We ran DFT (r2SCAN) on Ga3Co14Y2 in R3m, No. 160 and found that its mean Bader effective charge Q_B of Y is 1.69 e, its mean Bader effective charge Q_B of Co is -0.21 e and its mean Bader effective charge Q_B of Ga is -0.17 e.
When ZrAg2SrF8 in Pmmm, No. 47 is calculated with DFT (r2SCAN), the mean Bader effective charge Q_B of Ag is 0.82 e, the mean Bader effective charge Q_B of Sr is 1.72 e, the mean Bader effective charge Q_B of Zr is 2.90 e and the mean Bader effective charge Q_B of F is -0.78 e.
When YMg6Al in Amm2 is calculated with DFT (r2SCAN), the mean Bader effective charge Q_B of Al is -3.09 e.
We ran r²SCAN+rVV10 on InRbSe2 in C2/c, No. 15 and found that its mean Bader effective charge Q_B of Rb is 0.82 e, its mean Bader effective charge Q_B of In is 1.13 e and its mean Bader effective charge Q_B of Se is -0.98 e.